Computed values

cubic PbF2 (lead fluoride) (space group Fm-3m) by WC → conventional cell volume 205.4 Å³, number of formula units Z 4, volume per atom 17.11 Å³
hexagonal LiAlO2 (lithium aluminate) (space group P6_3/mmc) by PBEsol+D3 → unit cell volume 78.30 Å³, number of atoms in the cell 8